DFT results

formula	space group	system	functional	result	experimental value
NiCrO4	Cmcm	-	r2SCAN+U	Néel temperature TN 9.9 K; mean-field critical temperature 33 K; Curie–Weiss temperature -16 K; magnon bandwidth 8.8 meV; max. magnon speed 3.5 km s⁻¹; minimum magnon velocity v_min 0.80 km s⁻¹	Néel temperature = 23 K (orthorhombic), Curie-Weiss temperature = -105 K (orthorhombic)
AlVAsO6	P4_2nm	at 300 K	r2SCAN+U	50% quantile of the κL-weighted phonon frequency distribution for a 100 nm grain size 156 cm^-1; 90% quantile of the κL-weighted phonon frequency distribution for a 100 nm grain size 364 cm^-1	-